DFT (r2SCAN) gives the (130) C1 Nb3 Si1 surface in Cmcm (remark: on (130), next to Nb) a dissociation barrier of adsorbed NH3 (r2SCAN) of 0.99 eV, a dissociative chemisorption energy of NH3 with fragments on neighbouring sites at the r²SCAN level of -1.28 eV and a r2SCAN transition-state energy for NH3 dissociation of -0.086 eV.